Calculated properties

- Sr2OBr2 (Ibam): r2SCAN+rVV10 mean electron effective mass 0.37 electron masses
- BaAu2InGe (P4/nmm): r²SCAN formation energy -0.60 eV per atom
- MnCu14Sn (P4/mmm): optB88-vdW (remark: doubtful: it includes the strain energy of another functional's geometry) formation energy 0.07 eV per atom
- CuCdBS3 (Cc): an optimally tuned hybrid with spin-orbit coupling calculated band gap 2.91 eV
- LaCoPdSb2 (P4/nmm): MACE-MPA-0 (machine-learned potential) volume 21.4 Å³ per atom
- TaAgCu2 (I4/mmm): EAM (force field) elastic Debye temperature 226.6 K
- Pd4AuIn (C2/m), +0.8% biaxial strain in the (001) plane: r²SCAN volume 16.2 Å³ per atom
- Ac4AuI5 (C2/m): r2SCAN+rVV10 resistivity times mean free path along worst axis 249 ×10⁻¹⁶ Ω m²